{"compound": "3C-aluminum nitride", "method": "PBEsol", "conventional cell volume [Å³]": 83.89, "number of atoms in the cell": 8, "volume per atom [Å³]": 10.49}
{"compound": "Sr6N2BiSb", "space_group": "Fm-3m", "method": "PBE", "unit cell volume [Å³]": 1148, "number of atoms in the cell": 40, "volume per atom [Å³]": 28.71}
{"compound": "ScAlN2", "space_group": "R-3m", "method": "PBE", "unit-cell volume (hexagonal axes, 12 atoms) [Å³]": 120.5}
{"compound": "CdIn2GeN4", "space_group": "I-42m", "method": "r²SCAN", "conventional cell volume [Å³]": 229.0, "number of atoms in the cell": 16}
{"compound": "ZnO (zinc oxide)", "space_group": "P6_3mc", "method": "r²SCAN", "unit cell volume [Å³]": 94.42, "number of formula units Z": 4}
{"compound": "ScGaP2", "space_group": "R-3m", "method": "PET-MAD-S 1.6 (machine-learned potential)", "volume of the unit cell (hexagonal axes, Z = 3) [Å³]": 215.8}
{"compound": "HgCr2S4", "space_group": "Fd-3m", "method": "PBEsol", "conventional cell volume [Å³]": 1051, "number of formula units Z": 8}
{"compound": "Tl3BiF6", "space_group": "Fm-3m", "method": "SevenNet-0 (machine-learned potential)", "volume of the unit cell (Z = 4) [Å³]": 947.5}